DFT results

r2SCAN+SOC gives monoclinic RbPb₃Br₇ (#12) a valence spin splitting of 0.00 meV, a valence spin splitting coefficient α of 0.00 eV Å, a conduction spin splitting of 0.00 meV and a conduction spin splitting coefficient α of 0.00 eV Å.

r²SCAN gives a monoclinic Li₂Ba₂ZrS₅(010) slab (#12) (8.0 Å slab) a surface ionization energy of 5.00 eV.

r²SCAN gives orthorhombic Sr₄AgAuN₂ (#38) an elastic constant (C44) of 21.4 GPa, an elastic constant (C55) of 24.5 GPa and an elastic constant (C66) of 22.8 GPa.

r2SCAN+U+rVV10 gives rhombohedral Mn₃PtO₈ (#166) (at 300 kelvin) a cubic forces at classical thermal displacements percent of harmonic of 13, a four phonon percent of heat carrying phonons scattering of 3 and a tunnelling percent of conductivity of 0.00.

HSE06 gives triclinic Ag₂CdGeSe₂S₂ (#1) a computed band gap of 1.54 eV.

r2SCAN+rVV10 predicts that trigonal Pb₂EuS₃ (#164) has a magnetisation of 0.52 T.

r2SCAN+SOC gives tetragonal FeRhSi₂ (#123) (with the lattice vectors of FeCoSi₂) a magnetic moment of 0.26 μB per atom.

r²SCAN predicts that rhombohedral MgIrF₆ (#148) has a rms displacement along one axis at 298 K (Mg) of 0.092 Å, a rms displacement along one axis at 298 K (Ir) of 0.077 Å and a rms displacement along one axis at 298 K (F) of 0.113 Å.

r²SCAN predicts that monoclinic Mg₂Rh₂Zn₃ (#12) has an interband ε2 (0.5 eV) of 43, an interband ε2 (0.75 eV) of 56, an interband ε2 (1 eV) of 36, an interband ε2 (1.25 eV) of 25, an interband ε2 (1.5 eV) of 22 and an interband ε2 (2 eV) of 17.

r2SCAN+U shifted to the HSE06 gap predicts that trigonal manganese(III) fluoride (MnF₃) (#150) has a computed onset above band gap of 0.02 eV, an onset of direct absorption at 10 per μm of 3.16 eV, a direct absorption at 589 nm of 0.00 per μm and an efficiency of an ideal solar cell 0.5 μm thick by direct absorption of 8.4 %.

r²SCAN gives monoclinic Mg₂Ni₂Sn (#15) a resistivity times mean free path along worst axis of 17.5 ×10⁻¹⁶ Ω m².

HSE06+BSE predicts that monoclinic NaZrPO₅ (#15) ((001) biaxial strain, ε_∥ = +3.6%, ε_⊥ = 0) has a binding energy of the lowest direct exciton of 1.442 eV, an energy of the lowest bright exciton of 4.743 eV, an onset of strong absorption (10 per μm) of 4.618 eV, a reflectance at 589 nm of 9.638 % and a refractive index at 589 nm of 1.901.